DFT (PBE) run on Lu₂MnSe₄ spinel finished: conventional cell volume = 1499 Å³, number of formula units Z = 8
r2SCAN+rVV10 run on Pd₉Al₂Cd (P3̄m1, trigonal) finished: conventional cell volume (Z = 1) = 177.5 Å³
PET-OMAD-S (machine-learned potential) run on PbHg₃ZnTe₅ (R3m, rhombohedral) finished: conventional cell volume (hexagonal axes) = 1059 Å³, number of formula units Z = 3
r2SCAN+rVV10 run on CsKFe₂S₄ (C2, monoclinic) finished: conventional cell volume = 427.8 Å³, number of formula units Z = 2
MS-PBEl run on YNiAuZn (R3m, rhombohedral) finished: conventional cell volume (hexagonal axes, Z = 3) = 220.4 Å³
r2SCAN meta-GGA run on LiBeN (P2₁/c, monoclinic) finished: conventional cell volume (Z = 4) = 100.8 Å³
r2SCANh run on K₁₂Ti₁₁WS₃₀ (P1, triclinic) finished: conventional cell volume = 1308 Å³, number of formula units Z = 1
MACE-MPA-0 (machine-learned potential) run on La₅Sn₃ (P6₃/mcm, hexagonal) finished: conventional cell volume = 541.8 Å³, number of formula units Z = 2